* β1-trinickel silicide: AM05 volume of the conventional unit cell (4 atoms) 41.32 Å³
* LaZrN2 [P4/mmm]: PET-OMat-S (machine-learned potential) unit cell volume 61.00 Å³, number of atoms in the cell 4